DFT results

Formula  Symmetry  System  Theory  Result
PtS2  Fd-3m  at 600 K  r²SCAN  frequency ω at which the normalized cumulative κL reaches 50% 50 cm⁻¹; frequency ω at which the normalized cumulative κL reaches 90% 115 cm⁻¹
CaHfN2  R-3m  600 K  r²SCAN  frequency ω at which the normalized cumulative κL reaches 50% 111 cm⁻¹; frequency ω at which the normalized cumulative κL reaches 90% 300 cm⁻¹
orthorhombic-I ZrO2  Pbca  600 K  r²SCAN  frequency ω at which the normalized cumulative κL reaches 50% 89 cm⁻¹; frequency ω at which the normalized cumulative κL reaches 90% 275 cm⁻¹
AuSeO4  P-1  300 K  r2SCAN+rVV10  frequency ω at which the normalized cumulative κL reaches 50% 37 cm⁻¹